TiRhPt₃ (space group C2/m) | DFT-r2SCAN | hull distance: 75 meV/atom | cohesion energy: 6.11 eV per atom | N(EF): 0.86 per eV per atom | bare electronic specific heat coefficient γ: 10.15 mJ/(mol K²) | mass per unit volume: 16.43 g/cc | ΔHf (incl. SOC): -0.661 eV per atom
Ir₅Ni (space group P4/mmm), ε_biax = -2% in the (110) plane | PBEsol+DMFT | Sommerfeld constant: 14.328 mJ/(mol K²)
ZnCl₂ (zinc(II) chloride) (space group P3̄m1) | r2SCAN+rVV10, harmonic, at constant volume | CV(298 K) from r2SCAN harmonic phonons: 70.2 J/(mol K) [measured: ZnCl2 (phase not stated): heat capacity = 71.3 J/(mol K) (298 K)]
HoCrO₄ (holmium chromate(V)) (space group I4₁22) | r2SCAN+U | isochoric heat capacity CV at T = 50 K: 18.6 J/(mol K) | isochoric heat capacity CV at T = 100 K: 52.2 J/(mol K) | isochoric heat capacity CV at T = 200 K: 92.4 J/(mol K) | isochoric heat capacity CV at T = 298 K: 112.2 J/(mol K) | isochoric heat capacity CV at T = 600 K: 136.8 J/(mol K) | isochoric heat capacity CV at T = 1000 K: 144.6 J/(mol K)
MoI₃ (molybdenum(III) iodide) (space group P6₃/mcm) | r2SCAN+U+rVV10 | entropy of lattice vibrations at 50 K: 40.8 J/(mol K) | entropy of lattice vibrations at 100 K: 87.6 J/(mol K) | entropy of lattice vibrations at 200 K: 148.8 J/(mol K) | entropy of lattice vibrations at 298 K: 187.2 J/(mol K) | entropy of lattice vibrations at 600 K: 256.0 J/(mol K) | entropy of lattice vibrations at 1000 K: 306.4 J/(mol K) [measured: MoI3 (phase not stated): standard entropy = 209 J/(mol K) (298 K)]
NiCuAg₃ (space group Cm) | PBEsol+DMFT | Sommerfeld constant: 8.855 mJ/(mol K²)
V₆Mo₂Mn (space group C2/m) | DFT-r2SCAN | hull distance: 62 meV/atom | cohesion energy: 4.78 eV per atom | N(EF): 0.89 per eV per atom | bare electronic specific heat coefficient γ: 18.81 mJ/(mol K²) | mass per unit volume: 7.55 g/cc
Ti₄Mn₃Ru (space group Pmmm) | DFT-r2SCAN | hull distance: 1 meV/atom | cohesion energy: 4.65 eV per atom | N(EF): 0.65 per eV per atom | bare electronic specific heat coefficient γ: 12.24 mJ/(mol K²) | mass per unit volume: 6.79 g/cc
Sr₃Ir₂Ga₄ (space group C2/m) | DFT-r2SCAN | hull distance: 55 meV/atom | cohesion energy: 3.99 eV per atom | N(EF): 0.54 per eV per atom | bare electronic specific heat coefficient γ: 11.52 mJ/(mol K²) | mass per unit volume: 7.21 g/cc | ΔHf (incl. SOC): -0.541 eV per atom
Hf₂MoCo₆Al₃ (space group P4/mmm), ε_biax = +2.4% in the (001) plane | PBEsol+DMFT | Sommerfeld constant: 55.93 mJ/(mol K²)
PbFCl-type lanthanum sulfofluoride (LaSF) | DFT-PBEsol | entropy at 298.15 K: 87.69 J/(mol K)
LaRhAg₂ (space group I4/mmm) | DFT-r2SCAN | hull distance: 38 meV/atom | cohesion energy: 4.16 eV per atom | N(EF): 0.21 per eV per atom | bare electronic specific heat coefficient γ: 1.96 mJ/(mol K²) | mass per unit volume: 9.54 g/cc
MnCoPtGa (space group F4̄3m) | DFT-r2SCAN | hull distance: 0.0 meV/atom | cohesion energy: 4.65 eV per atom | N(EF): 0.25 per eV per atom | bare electronic specific heat coefficient γ: 2.40 mJ/(mol K²) | mass per unit volume: 11.76 g/cc | ΔHf (incl. SOC): -0.518 eV per atom
Mg₂MnN₃ (space group P1̄) | PBEsol+DMFT | Sommerfeld constant: 14.124 mJ/(mol K²)
Heusler TiCo₂Al (space group Fm3̄m) | PBEsol+DMFT | Sommerfeld constant: 18.408 mJ/(mol K²)
BaYCoMnO₅ (space group Cm) | r2SCAN+U | isochoric heat capacity CV at T = 50 K: 35.1 J/(mol K) | isochoric heat capacity CV at T = 100 K: 90.0 J/(mol K) | isochoric heat capacity CV at T = 200 K: 160.2 J/(mol K) | isochoric heat capacity CV at T = 298 K: 189.9 J/(mol K) | isochoric heat capacity CV at T = 600 K: 215.1 J/(mol K) | isochoric heat capacity CV at T = 1000 K: 220.5 J/(mol K)